N-type conduction in half-Heusler TiNiSn (space group F-43m) was studied in HSE06 with spin–orbit coupling, where its Seebeck coefficient at 900 K (doping 1e+18 per cm³) equals -132 μV/K, its Seebeck coefficient at 900 K (doping 1e+19 per cm³) equals -268 μV/K, its Seebeck coefficient at 900 K (doping 1e+20 per cm³) equals -292 μV/K and its Seebeck coefficient at 900 K (doping 1e+21 per cm³) equals -126 μV/K. Within r2SCAN with spin–orbit coupling, n-type conduction in monoclinic Au₂B₂SeS₃ (space group C2) is found to have a Seebeck coefficient at 900 K (doping 1e+18 per cm³) of -559 μV/K, a Seebeck coefficient at 900 K (doping 1e+19 per cm³) of -367 μV/K, a Seebeck coefficient at 900 K (doping 1e+20 per cm³) of -219 μV/K and a Seebeck coefficient at 900 K (doping 1e+21 per cm³) of -137 μV/K. Within HSE06 with spin–orbit coupling, holes in the valence band of orthorhombic Sr₃GeO (space group Imma) is found to have a Seebeck coefficient at 900 K (doping 1e+18 per cm³) of 222 μV/K, a Seebeck coefficient at 900 K (doping 1e+19 per cm³) of 349 μV/K, a Seebeck coefficient at 900 K (doping 1e+20 per cm³) of 189 μV/K and a Seebeck coefficient at 900 K (doping 1e+21 per cm³) of 76 μV/K. Within r2SCAN with spin–orbit coupling, holes in the valence band of triclinic CuZn₃InS₅ (space group P1) (remark: The undoped crystal's own electrons and holes change the coefficient by 10 μV/K or more up to 10¹⁸ per cm³ at 900 K, and the second set's often at heavier doping and lower temperature too. Those values hang on the gap, and on giving electrons and holes the same relaxation time. r2SCAN usually makes a gap too narrow. HSE06 gives these bands a gap of 2.18 eV) is found to have a Seebeck coefficient at 900 K (doping 1e+18 per cm³) of 737 μV/K, a Seebeck coefficient at 900 K (doping 1e+19 per cm³) of 552 μV/K, a Seebeck coefficient at 900 K (doping 1e+20 per cm³) of 355 μV/K and a Seebeck coefficient at 900 K (doping 1e+21 per cm³) of 166 μV/K.